Computed values

We ran r2SCAN on Ir-193 Moessbauer spectrometry of tetragonal TiFe₂Ir (P4/mmm, #123) and found that its Ir isomer shift relative to Ir metal is 1.43 mm/s.